Simulation summary

compound & method & density [g/cm³] & energy above competing phases [meV/atom] & cohesive energy [eV/atom] & measured \\
\hline
zircon LuVO4 & r²SCAN & 6.29 & -202 & 6.64 & density = 6.23 g/cm³ (zircon type) \\